Computed values

| Crystal | Symmetry | Method | Result |
|---|---|---|---|
| Al2O5Sr2 | C2/m, No. 12 | MACE-MPA-0 (machine-learned potential) | unit cell volume 236.9 Å³; number of atoms in the cell 18 |
| CuNi17Se2Sn4Te2 | P4mm, No. 99 | DFT (r2SCAN) | volume of the unit cell (Z = 1) 365.0 Å³ |
| lanthanum zinc titanate (La2ZnTiO6) | R-3, No. 148 | MS-B86bl | unit cell volume (hexagonal axes, 30 atoms) 377.1 Å³ |
| InN2Zr | P4/mmm, No. 123 | DFT (LDA) | cell volume V 49.01 Å³; number of formula units Z 1 |